DFT results

r2SCAN predicts that Co<sub>3</sub>Ni<sub>4</sub>Ga<sub>5</sub> in P3m1 has a unit cell volume (Z = 1) of 139.2 Å³. SevenNet-l3i5 (machine-learned potential) gives AuNi<sub>3</sub>Sn<sub>4</sub> in P2/m a unit cell volume (Z = 1) of 150.7 Å³. LDA gives MgLaAgSiGe in C222<sub>1</sub> a unit cell volume (20 atoms) of 395.5 Å³ and a volume per atom of 19.77 Å³. PBEsol predicts that Zr<sub>2</sub>AlC MAX phase has a unit cell volume of 136.1 Å³ and a number of atoms in the cell of 8. r²SCAN+rVV10 gives ZnFeAuSe<sub>3</sub> in P4/nmm a unit cell volume (Z = 2) of 273.5 Å³. PBEsol gives Zr<sub>6</sub>RuO in P-1 a unit cell volume (8 atoms) of 148.2 Å³. PBEsol gives ScZrN<sub>2</sub> in R-3m a unit cell volume (hexagonal axes, 12 atoms) of 137.5 Å³. MACE-MPA-0 (machine-learned potential) predicts that HfSnSi<sub>2</sub>O<sub>8</sub> in P1 has a unit cell volume (Z = 1) of 232.0 Å³ and a volume per atom of 19.33 Å³. MACE-MPA-0 (machine-learned potential) gives Pb<sub>3</sub>HfZr<sub>2</sub>O<sub>9</sub> in Cmmm a unit cell volume of 443.0 Å³, a number of formula units Z of 2 and a volume per atom of 14.77 Å³. PET-OMat-S (machine-learned potential) gives ZrTaCrC in P-6m2 a unit cell volume of 116.5 Å³, a number of formula units Z of 2 and a volume per atom of 14.56 Å³. PBEsol predicts that CoPt2Ni in Cm has a unit cell volume (8 atoms) of 103.6 Å³. LDA predicts that In<sub>3</sub>AlP<sub>4</sub> in R3m has a unit cell volume (hexagonal axes) of 566.8 Å³ and a number of atoms in the cell of 24. PBEsol predicts that Sn<sub>2</sub>GeC<sub>5</sub> in P3m1 has a unit cell volume of 99.95 Å³ and a number of formula units Z of 1. rVV10 predicts that Al4HfZrN4 in P2/m has a unit cell volume of 118.7 Å³ and a number of formula units Z of 1. r2SCAN predicts that Cd<sub>2</sub>Mg<sub>3</sub>S<sub>3</sub>Se<sub>2</sub> in R3m has a unit cell volume (hexagonal axes) of 752.5 Å³ and a number of formula units Z of 3. r2SCAN gives LaGaO<sub>3</sub> in Imma a unit cell volume of 236.6 Å³ and a number of atoms in the cell of 20.